First-principles data

Within r2SCAN meta-GGA, NiRh2Pt in #119 is found to have a d ln M/d ln V of 3.13 and a hydrostatic bulk modulus of 252 GPa.
La3ScSb2 in Immm was studied in r2SCAN+rVV10, where its d ln M/d ln V equals 2.09 and its hydrostatic bulk modulus equals 54.1 GPa.
EuMn2Sb2 in #164 was studied in r2SCAN+rVV10, where its d ln M/d ln V equals 0.17 and its hydrostatic bulk modulus equals 47.2 GPa.
Fe2Pd4Au3 in #12 was studied in r2SCAN meta-GGA, where its d ln M/d ln V equals 0.25 and its hydrostatic bulk modulus equals 168 GPa.
Within r2SCAN meta-GGA, Co4GeAs3 in #6 is found to have a d ln M/d ln V of 2.95 and a hydrostatic bulk modulus of 170 GPa.
TiV5Cr6 in #71 was studied in r2SCAN meta-GGA, where its d ln M/d ln V equals 3.10 and its hydrostatic bulk modulus equals 124 GPa.
Within r2SCAN+U, MgFe4P12O36 in P1 is found to have a d ln M/d ln V of 0.00 and a hydrostatic bulk modulus of 82.5 GPa.
Within r2SCAN meta-GGA, Sc2MnPt3Si4 in P-4m2 is found to have a d ln M/d ln V of 1.01 and a hydrostatic bulk modulus of 152 GPa.
Within r2SCAN meta-GGA, BaCa2Al in #99 is found to have a d ln M/d ln V of 1.21 and a hydrostatic bulk modulus of 19.8 GPa.
Within r2SCAN+rVV10, MnFeTe4 in #10 is found to have a d ln M/d ln V of 0.61 and a hydrostatic bulk modulus of 37.7 GPa.
NbCo2Ni in R-3m was studied in r2SCAN meta-GGA, where its d ln M/d ln V equals 3.20 and its hydrostatic bulk modulus equals 228 GPa.
Within r2SCAN meta-GGA, BaSr11 in P4/mmm is found to have a d ln M/d ln V of -0.06 and a hydrostatic bulk modulus of 11.7 GPa.
Within r2SCAN meta-GGA, Mn2FeAl in #44 is found to have a d ln M/d ln V of 1.10.
MoNiPt6 in #12 was studied in r2SCAN meta-GGA, where its d ln M/d ln V equals 2.24 and its hydrostatic bulk modulus equals 259 GPa.
Within r2SCAN meta-GGA, MgMn2Pd9 in #123 is found to have a d ln M/d ln V of 0.28 and a hydrostatic bulk modulus of 155 GPa.
Hf2Mo3Cr in #166 was studied in r2SCAN meta-GGA, where its d ln M/d ln V equals 4.49 and its hydrostatic bulk modulus equals 178 GPa.
BaSr2RuO5 in #71 was studied in r2SCAN meta-GGA, where its d ln M/d ln V equals 0.12 and its hydrostatic bulk modulus equals 117 GPa.
Fe6Ga5 in C2/m was studied in r2SCAN meta-GGA, where its d ln M/d ln V equals 0.71 and its hydrostatic bulk modulus equals 136 GPa.
VCo5Al4 in #123 was studied in r2SCAN meta-GGA, where its d ln M/d ln V equals 2.26 and its hydrostatic bulk modulus equals 181 GPa.
CaY3Co in #221 was studied in r2SCAN meta-GGA, where its d ln M/d ln V equals 6.81 and its hydrostatic bulk modulus equals 40.9 GPa.
Within r2SCAN meta-GGA, Sc4C2S in #63 is found to have a d ln M/d ln V of 0.29 and a hydrostatic bulk modulus of 119 GPa.
Within r2SCAN meta-GGA, KNa4Ag3F12 in Im-3 is found to have a d ln M/d ln V of 0.04 and a hydrostatic bulk modulus of 44.3 GPa.
Fe2Pd3Cu in #123 was studied in r2SCAN meta-GGA, where its d ln M/d ln V equals 0.30 and its hydrostatic bulk modulus equals 174 GPa.
Within r2SCAN meta-GGA, Sc4PdIn3 in #123 is found to have a d ln M/d ln V of -0.10 and a hydrostatic bulk modulus of 79.1 GPa.
TiCoIr6 in #123 was studied in r2SCAN meta-GGA, where its d ln M/d ln V equals 0.57 and its hydrostatic bulk modulus equals 318 GPa.
Within r2SCAN meta-GGA, Hf2CrRh in #123 is found to have a d ln M/d ln V of 2.27 and a hydrostatic bulk modulus of 160 GPa.
Within r2SCAN meta-GGA, TiW4 in #12 is found to have a d ln M/d ln V of 6.52 and a hydrostatic bulk modulus of 268 GPa.
Within r2SCAN meta-GGA, TiTaMn2 in P4/mmm is found to have a d ln M/d ln V of 5.75 and a hydrostatic bulk modulus of 204 GPa.
Within r2SCAN meta-GGA, LaFe2Ga in #51 is found to have a d ln M/d ln V of 0.67 and a hydrostatic bulk modulus of 74.2 GPa.
SrMn2Al9 in #191 was studied in r2SCAN meta-GGA, where its d ln M/d ln V equals 1.62 and its hydrostatic bulk modulus equals 72.2 GPa.
Within r2SCAN meta-GGA, La12Co5Al in C2/m is found to have a d ln M/d ln V of 2.48.
Within r2SCAN meta-GGA, TiV6W5 in #71 is found to have a d ln M/d ln V of 13.5 and a hydrostatic bulk modulus of 233 GPa.